crystal; space group; theory; result
fluorite-type ytterbium(II) fluoride; -; DFT-PBE; "cell volume V 179.9 Å³; number of atoms in the cell 12"
MgZnHfTiN4; P2/m; DFT-r2SCAN; "cell volume V 83.92 Å³; number of formula units Z 1"
Ir7NiSn4; C2/m, monoclinic; DFT-PBEsol; cell volume V (24 atoms) 374.9 Å³
Ge2Si3Sn; Imm2, orthorhombic; MACE-MPA-0 (machine-learned potential); "cell volume V 282.5 Å³; number of formula units Z 2"
Cr2NiSe4; Fd-3m, cubic; MACE-MPA-0 (machine-learned potential); cell volume V (56 atoms) 1085 Å³
Fe17O18; P-1, triclinic; r²SCAN+U; "cell volume V 362.2 Å³; number of formula units Z 1"
MoSi5Sn6; P3m1, trigonal; DFT-r2SCAN; "cell volume V 334.1 Å³; number of formula units Z 1"
H6Na2Pd; Fm-3m, cubic; optB88-vdW; "cell volume V 387.4 Å³; number of atoms in the cell 36; volume per atom 10.76 Å³"